Computed values

[DFT (PBEsol)] Ba₂InO₃Br (P4/nmm): lowest optical phonon at the zone centre (negative if imaginary) = 37.38 cm⁻¹, mean electronic relative permittivity = 4.450, long-wavelength refractive index (mean over directions) = 2.110
[DFT (PBEsol)] CuHg₂GaSe₄ (I-4): lowest optical phonon at the zone centre (negative if imaginary) = 29.70 cm⁻¹
[HSE06 hybrid DFT] NaAgHgGeSSe₃ (P1), +2% biaxial strain in the (010) plane: lowest optical phonon at the zone centre (negative if imaginary) = 27.65 cm⁻¹
[DFT (PBEsol)] HfPd₆Zn (P4/mmm), +0.75% biaxial strain in the (001) plane: lowest optical phonon at the zone centre (negative if imaginary) = 105.1 cm⁻¹
[PET-MAD-S 1.6 (machine-learned potential)] In₃As₂Sb (Pmn2₁) (remark: metallic, and in good metals electrons carry most of the heat; the lattice part leaves out scattering by electrons, so may be too high): lowest optical phonon at the zone centre (negative if imaginary) = 35.52 cm⁻¹, mean lattice thermal conductivity at 300 K = 10.10 W/(m K), mean lattice thermal conductivity at 300 K with a single isotope of each element = 10.12 W/(m K)
[r2SCAN meta-GGA] orthorhombic LaYO3 (Pnma), +2.4% biaxial strain in the (001) plane: lowest optical phonon at the zone centre (negative if imaginary) = 77.91 cm⁻¹, mean electronic relative permittivity = 4.231, long-wavelength refractive index (mean over directions) = 2.057
[PET-OMat-S (machine-learned potential)] SrIn₄AgPd₂ (Immm): lowest optical phonon at the zone centre (negative if imaginary) = 39.09 cm⁻¹
[MACE-MPA-0 (machine-learned potential)] Hg₃STe₂ (C2): lowest optical phonon at the zone centre (negative if imaginary) = 30.27 cm⁻¹